Simulation summary

Compound, Symmetry, Functional, Result
Cs2CaSnBr6, Fm-3m, r2SCAN+rVV10, "band centre from the valence band top (filled shells, Br 4p) -2.07 eV"
Cs2PtPo2, Immm, r2SCAN, r2SCAN gap without the coupling 0.85 eV